Simulation summary

When szomolnokite (FeSO4·H2O) in No. 15 is calculated with r2SCAN+U, the me* (DOS) is 20 m₀, the effective density of states in the conduction band at 300 K is 2.3e+21 cm⁻³, the energy of the next same-spin conduction band above the lowest conduction band is 0.00 eV, the hole density-of-states effective mass is 42 m₀, the valence band effective density of states Nv at 300 K is 6.9e+21 cm⁻³ and the E(VB) − E(VB−1) in the spin channel of the valence-band maximum is 0.00 eV.